Simulation summary

Ag2InBS4 (I-4); DFT (r2SCAN); mean electron effective mass 0.22 electron masses